Simulation summary

Compound, Symmetry, Case, Functional, Lattice constant a [Å], Lattice constant b [Å], Lattice constant c [Å], Mean distance from the doped site to its 6 nearest neighbours [Å], Change in volume per atom [%]
Zr2Ta2MoC5, Cm, "Nb-for-Ta substitution (site 1 of 2), site fraction 1/6", r2SCAN meta-GGA, 5.560, 3.211, 13.20, 2.262, 0.093